Computed values

1. monoclinic La3PdSi3 (C2/m, #12): r²SCAN elastic constant (C46) 7.6 GPa
2. NiHfF6 (R-3): HSE06 computed band gap 6.60 eV
3. monoclinic BaAg2SiF8 (P2/m, #10): r²SCAN electronic permittivity 2.38, ionic permittivity 5.83, refractive index 1.54, birefringence 0.026, reflectance below the gap 0.046, electronic polarisability 13.4 Å³ per formula unit
4. hexagonal IrCo (P-6m2, #187): HISS computed band gap 0.00 eV
5. chalcopyrite CuBS2, Cr on the Cu site (Cr_Cu), in the growth that favours it most: r²SCAN with HSE06 band edges formation energy with Fermi level in mid gap 2.23 eV
6. D019 WCo3 (P63/mmc), +1.2% biaxial strain in the (0001) plane: r²SCAN (remark: doubtful) energy relative to the unstrained cell 6.273 meV/atom, mean in-plane stress, positive in tension 7.071 GPa
7. EuNiGe (P21/c): r²SCAN site moments (Eu) 6.72 μB, site moments (Ni) -0.04 μB
8. monoclinic InAl2P3 (Cc, #9), In monovacancy (V_In), in the growth that favours it most: r²SCAN with HSE06 band edges (remark: further charges may be stable) formation energy with Fermi level at valence band top (charge +1) 2.25 eV, formation energy with Fermi level at valence band top (charge 0) 3.98 eV, formation energy with Fermi level at valence band top (charge -1) 4.83 eV, formation energy with Fermi level at valence band top (charge -2) 6.13 eV, formation energy with Fermi level at valence band top (charge -3) 7.82 eV
9. orthorhombic ordered Ba1.5Ca0.5Ge (Ibam, #72): r²SCAN+rVV10 formation energy -0.65 eV/atom
10. 1L arsenene contacted by Pd(111): r²SCAN+rVV10 with HSE06 band edges (remark: the sheet didn't stay whole; this method failed a lab check: a barrier's change between two contacts, against spectra) electron barrier 1.00 eV, hole barrier 1.10 eV
11. ternary skutterudite Rh2Ge3S3: r²SCAN nearest neighbours (Ge–S) 2.37 Å, nearest neighbours (Rh–Ge) 2.38 Å, nearest neighbours (Rh–S) 2.40 Å
12. hexagonal Er5Ge3C (P63/mcm, #193): r²SCAN mean interband ε2 from 800 to 2500 nm 21
13. orthorhombic MgPt3O6 (Cmmm, #65), Cl on the O site (Cl_O), site 4j at 0 0.15 0.5: r²SCAN with HSE06 band edges (remark: further charges may be stable) transition level above valence band (+1/0) 1.20 eV, transition level below conduction band (+1/0) 0.13 eV
14. SrNiUSe3 (Cmcm): r²SCAN electron effective mass 4.80 m_e
15. orthorhombic La2Pt6SnSi (Pmmn, #59): r²SCAN field gradient Vzz (La) 2.77 ×10²¹ V/m², quadrupole coupling size (La) 13.8 MHz, highest NQR line (La) 2.95 MHz, field gradient Vzz (Sn) 6.89 ×10²¹ V/m², field gradient's asymmetry (Sn) 0.44
16. CdZn3Te3S (Amm2): PBEsol (remark: doubtful) mean electronic relative permittivity 8.526, long-wavelength refractive index (mean over directions) 2.920